DFT results

HoCoSn [Pnma]
functional: r2SCAN meta-GGA
mean-field transition temperature TMF without 4f moments: 388 K